Calculated properties

Formula	Symmetry	System	Theory	Remark	Result	measured
Sr2NiV11O22	Pm	-	r2SCAN+U	-	effective valence band density of states (300 K) 3.7e+20 cm⁻³; energy offset ΔE to the next same-spin valence band 0.00 eV; magnitude of the VBM offset between spin channels 0.06 eV	-
Al₂Lu	P6/mmm, No. 191	-	DFT (r2SCAN)	-	density of states within about 0.2 eV of the Fermi energy 0.342 states/eV per atom; average Fermi velocity 6.793 10⁵ m/s	-
NiCuAl4	P4/mmm	spin-orbit: if heavy	DFT (r2SCAN)	-	r2SCAN resistivity of a square wire of width 8 nm at 300 K, including any spin-orbit correction 15.1 μΩ-cm; κ_el(300 K) 145 W m-1 K-1	-
Cd₂Ge₇O₁₆	P4̄b2, No. 117	-	hybrid DFT (HSE06)	-	calculated direct gap E_g^dir 4.36 eV; ρ 5.52 g/cc; ΔE vs. competing phases -2 meV per atom	density 5.6 g/cm³
TiMnIrGe	F-43m	-	DFT (r2SCAN)	-	electron band mass 0.59 mₑ	-
Hf3Ru2Ni	P4/mmm	-	PBEsol+DMFT	-	largest long-lived d-shell local moment in the paramagnetic state 0.172 Bohr magnetons; instantaneous d-shell moment (maximum over sites) 1.458 Bohr magnetons; mass enhancement factor 1.186	-
SrO	P6₃/mmc, No. 194	-	DFT (r2SCAN)	-	elastic modulus c11 163 GPa; elastic modulus c12 58.5 GPa; elastic modulus c13 48.7 GPa; elastic modulus c33 193 GPa; elastic modulus c44 45.9 GPa	-
amorphous Co72P17Nb6C5	-	-	DFT (r2SCAN)	a learned potential made the glass	mass density 8.08 g/cc	-
In₂CuAgAu₂	C2, No. 5	-	DFT (r2SCAN)	-	lowest zone-center optical phonon frequency (negative if imaginary) 23.62 1/cm	-
NbLi₃O₄	Pmn2₁, No. 31	-	DFT (r2SCAN)	-	elastic modulus c11 121 GPa; elastic modulus c12 50.1 GPa; elastic modulus c13 50.9 GPa; elastic modulus c22 114 GPa; elastic modulus c23 49.6 GPa; elastic modulus c33 64.0 GPa	-
Mn₂MgTe₄	Fd3̄m, No. 227	-	r2SCAN+rVV10	-	upper limit of the phonon spectrum 252 1/cm; mean phonon frequency 129 1/cm; Debye temperature from the mean lattice vibrational frequency 248 K; largest phonon band gap 35 1/cm; phonon zero-point energy E_ZP 24.0 meV per atom; c_V(298 K) 0.260 kJ/(kg K)	-
Ga₃AuSc₄	P4/mmm, No. 123	-	hybrid DFT (HSE06)	doubtful: it includes the strain energy of another functional's geometry	ΔE_f -0.7 eV per atom	-
CoPt4Ni	P4/mmm	+1.5% uniaxial strain along [100]	EAM (force field)	-	lowest zone-center optical phonon frequency (negative if imaginary) 58.39 1/cm	-
Rh₃Fe₂Mg	P4/mmm, No. 123	-	DFT (r2SCAN)	-	electric field gradient V_zz at Mg -0.02 ×10²¹ V/m²; electric field gradient V_zz at Fe 0.67 ×10²¹ V/m²; Fe-site field-gradient asymmetry parameter 0.00	-
CoZrP	Pnma, No. 62	hole transport	r2SCAN with spin–orbit coupling	The undoped crystal's own electrons and holes change the coefficient by 10 μV/K or more up to 10²¹ per cm³ at 300 K, up to 10²¹ at 600 K and up to 10²¹ at 900 K, and the second set's often at heavier doping and lower temperature too. Those values, of which some even have their sign reversed, hang on the overlap, and on giving electrons and holes the same relaxation time. r2SCAN can close a real gap. HSE06 gives these bands no gap	peak τ-scaled power factor σS²/τ at 300 K 6.1 ×10¹⁰ W/(m K² s); peak τ-scaled power factor σS²/τ at 600 K 2.8 ×10¹⁰ W/(m K² s); peak τ-scaled power factor σS²/τ at 900 K 0.58 ×10¹⁰ W/(m K² s)	-
Fm-3m SrO(100) on Pnma Sb2Se3(100)	-	-	r2SCAN+rVV10 with HSE06 band edges	-	ΔE_v (film relative to the substrate) -1.16 eV; ΔE_c (film relative to the substrate) 2.27 eV	-
Hg₂Na	P6/mmm, No. 191	-	DFT (r2SCAN)	-	reflectance dip wavelength 490 nm; reflectivity at the dip 42 %	-
Ga₅W₂	P4/mbm, No. 127	-	DFT (r2SCAN)	-	avg. Bader charge (W) 0.07 e; avg. Bader charge (Ga) -0.03 e	-
SnZn₆O₈	Fm3̄m, No. 225	-	PBEsol+U	without LO-TO splitting	ω_max(Γ) 582 1/cm	-
Ti₆P₂O	C2/m, No. 12	-	DFT (r2SCAN)	-	CIE 1976 lightness 80; a* coordinate in CIELAB color space -2; b* coordinate in CIELAB colour space 4; CIELAB chroma C* 5	-
Al-terminated Ti₂AlN (0001) (211 MAX type) covered by Ni (111)	-	-	r2SCAN+rVV10	this method failed its lab check	work of separation W_sep 4.26 J/m^2; work of adhesion W_ad (at most 2γ_metal) 4.26 J/m^2; contact angle 43 degrees	-
HgBrI	Cmc2₁, No. 36	4 GPa	DFT (r2SCAN)	-	optical transition energy (median) 5.222 eV	-
WO₈P₂	C2/m, No. 12	electrons as charge carriers	r2SCAN with spin–orbit coupling	-	thermopower at 600 K for a doping level of 1e+18 cm⁻³ -741 μV/K; thermopower at 600 K for a doping level of 1e+19 cm⁻³ -542 μV/K; thermopower at 600 K for a doping level of 1e+20 cm⁻³ -345 μV/K; thermopower at 600 K for a doping level of 1e+21 cm⁻³ -151 μV/K	-
corundum-type Ta₂Mg₄O₉	-	-	DFT (r2SCAN)	-	G 86 GPa; elastic modulus (E) 219 GPa	-